DFT results

Q: What does DFT (r2SCAN) give for cubic Cd<sub>3</sub>ZnSe<sub>4</sub> (cadmium zinc selenide) [P-43m, no. 215]?
A: The temperature coefficient of the conduction band edge at 300 K (fixed lattice) is -0.12 meV/K, the zero-point renormalization of the conduction band minimum at fixed lattice parameters is -20 meV and the phonon-induced CBM shift at T = 300 K in a fixed cell is -49 meV.

Q: What does DFT (r2SCAN) give for cubic Th<sub>3</sub>P<sub>4</sub> (thorium phosphide) [I-43d, no. 220]?
A: The temperature coefficient of the conduction band edge at 300 K (fixed lattice) is 0.01 meV/K, the zero-point renormalization of the conduction band minimum at fixed lattice parameters is -4 meV and the phonon-induced CBM shift at T = 300 K in a fixed cell is -1 meV.